Computed values

We ran r2SCAN+rVV10 on monoclinic (NO)(CO2)(BF4) [P21/m] and found that its density is 2.11 g cm⁻³, its energy above the convex hull of competing phases is 27 meV/atom and its cohesive energy E_c is 4.89 eV/atom.
We ran r2SCAN on tetragonal Li2SiN4S [I-4] and found that its density is 2.86 g cm⁻³, its energy above the convex hull of competing phases is 280 meV/atom and its cohesive energy E_c is 4.41 eV/atom.
We ran r2SCAN+U on Ba2MoF8 [C2/m] and found that its density is 4.31 g cm⁻³.
When Ag3SF [R3] is calculated with r2SCAN, the density is 6.82 g cm⁻³ and the cohesive energy E_c is 3.04 eV/atom.
When rhombohedral ordered Ta0.5Nb0.5O [R-3m] is calculated with r2SCAN, the density is 10.18 g cm⁻³, the energy above the convex hull of competing phases is 7 meV/atom, the cohesive energy E_c is 7.21 eV/atom and the DOS at E_F is 0.31 per eV per atom.
We ran r2SCAN on baddeleyite-type TiO2 [P21/c] and found that its density is 4.57 g cm⁻³, its energy above the convex hull of competing phases is 41 meV/atom and its cohesive energy E_c is 6.74 eV/atom. Experiment gives it a density of 4.72 g/cm³ (akaogiite). Experiment gives TiO2 (phase not stated) a cohesive energy of 1913 kJ/mol, or 6.609 eV per atom (atomisation enthalpy at 298 K).
When L12 Ni3Pt [Pm-3m] is calculated with r2SCAN, the density is 12.96 g cm⁻³, the energy above the convex hull of competing phases is -10 meV/atom, the cohesive energy E_c is 5.00 eV/atom and the DOS at E_F is 1.29 per eV per atom.
We ran r2SCAN on monoclinic NaVWO6 [Cc] and found that its density is 4.47 g cm⁻³, its energy above the convex hull of competing phases is 57 meV/atom and its cohesive energy E_c is 5.76 eV/atom.